Calculations on AgCdNaSe₂ (P3m1) with r2SCAN+rVV10 shifted to the HSE06 gap yield a refractive index at 589 nm (across c) of 2.66 and a refractive index at 589 nm (along c) of 2.71.

Calculations on NiAsF (P21) with r2SCAN shifted to the HSE06 gap yield a refractive index at 589 nm (at 45° from a) of 3.37, a refractive index at 589 nm (along b) of 5.95 and a refractive index at 589 nm (at 42° from c) of 4.46.

Calculations on B₁₀CaGd₂O₁₉ (C2) with r2SCAN shifted to the HSE06 gap yield a refractive index at 589 nm (along b) of 1.63, a refractive index at 589 nm (at 40° from a) of 1.63 and a refractive index at 589 nm (at 42° from c) of 1.68.

Calculations on C₇H₄N₄O₃Zn (P2₁/c) with r2SCAN+rVV10 shifted to the HSE06 gap yield a refractive index at 589 nm (at 30° from a) of 1.59, a refractive index at 589 nm (along b) of 1.91 and a refractive index at 589 nm (at 50° from c) of 2.06.

Calculations on AlBi₂BrCl₄Te₂ (C2/c) with r2SCAN shifted to the HSE06 gap + SOC yield a refractive index at 589 nm (at 27° from a) of 2.83, a refractive index at 589 nm (at 18° from c) of 3.20 and a refractive index at 589 nm (along b) of 3.59.

Calculations on Cr₃O₁₃P₃Sr (P2₁/m) with r2SCAN+U shifted to the HSE06 gap yield a refractive index at 589 nm (at 3° from c) of 1.79, a refractive index at 589 nm (along b) of 1.82 and a refractive index at 589 nm (nearly perpendicular to the bc plane) of 1.83.

With r2SCAN+rVV10 shifted to the HSE06 gap, we obtain for C₈H₂₈Cl₈N₄O₂Sn (P1̄) a refractive index at 589 nm (at 18° from a) of 1.71, a refractive index at 589 nm (at 32° from b) of 1.72 and a refractive index at 589 nm (at 29° from c) of 1.73.

With r2SCAN+rVV10 shifted to the HSE06 gap, we obtain for ordered Hg₀.₅Cd₀.₅Te (P4̄m2) a refractive index at 589 nm (across c) of 3.43 and a refractive index at 589 nm (along c) of 3.41.

Calculations on C₇H₅ClO₂Ru (P2₁/c) with r2SCAN+rVV10 shifted to the HSE06 gap yield a refractive index at 589 nm (along b) of 1.83, a refractive index at 589 nm (at 3° from c) of 1.84 and a refractive index at 589 nm (nearly perpendicular to the bc plane) of 2.00.

With r2SCAN+rVV10 shifted to the HSE06 gap, we obtain for C₁₀H₆N₂O₂ (P1̄) a refractive index at 589 nm (at 39° from a) of 1.52, a refractive index at 589 nm (at 28° from b) of 2.10 and a refractive index at 589 nm (at 51° from a) of 2.72.

With r2SCAN+rVV10 shifted to the HSE06 gap, we obtain for CH6F6N3P (R-3m) a refractive index at 589 nm (across c) of 1.53 and a refractive index at 589 nm (along c) of 1.40.

Calculations on K₄O₁₂TiU₃ (I4/mmm) with r2SCAN+U shifted to the HSE06 gap yield a refractive index at 589 nm (across c) of 2.16 and a refractive index at 589 nm (along c) of 2.15.

Calculations on C₃H₅ClN₄O₄ (P2₁/c) with r2SCAN+rVV10 shifted to the HSE06 gap yield a refractive index at 589 nm (at 14° from a) of 1.72, a refractive index at 589 nm (along b) of 1.74 and a refractive index at 589 nm (at 10° from c) of 1.80.

With r2SCAN+rVV10 shifted to the HSE06 gap, we obtain for As₂La₄S₉ (Pbcn) a refractive index at 589 nm (along a) of 2.70, a refractive index at 589 nm (along b) of 2.76 and a refractive index at 589 nm (along c) of 2.70.

With r2SCAN+rVV10 shifted to the HSE06 gap, we obtain for Rb3Pm2HoTe6 (C2/m) a refractive index at 589 nm (perpendicular to the ab plane) of 2.58, a refractive index at 589 nm (along b) of 2.89 and a refractive index at 589 nm (along a) of 2.89.

Calculations on AuS₂Y (P6₃/mmc) with r2SCAN+rVV10 shifted to the HSE06 gap yield a refractive index at 589 nm (across c) of 2.35 and a refractive index at 589 nm (along c) of 2.71.